Al2Ga2IrCa (Pmma, #51), 193Ir Mössbauer resonance / r2SCAN / iridium isomer shift referenced to metallic iridium: 0.59 mm/s
SnAlMn4Ge (P4/nmm, #129) / r2SCAN (remark: the magnetic order is undecided) / total magnetic moment per atom: 1.04 μB/atom
KMg2Cd2P3 (R-3m) / HSE06 / calculated lowest direct bandgap: 1.392 eV
Co4FeTa (F-43m, #216) / PBEsol / ΔE_f: -0.12 eV per atom
Ir3Mn5 (Cmmm, #65) / r2SCAN / cell volume per atom: 13.8 A^3/atom
LuGdO3 (Pnma, #62), (1 1 0) slab, Gd (out of GdO) termination above O, O (out of GdO), O, 2 Lu, O, GdO, O, O, GdO and O, from the bulk band edges / r2SCAN / surface ionisation energy: 4.25 eV
a-GeSbTe (atomic ratio Ge:Sb:Te = 10:8:82) / r2SCAN+rVV10 (remark: a learned potential made the glass) / mass density ρ_m: 5.68 g cm⁻³
Zr4CoGa (P4/mcc) / r2SCAN / logarithmic derivative of the magnetic moment with respect to volume: 3.65 / bulk modulus under hydrostatic loading: 113 GPa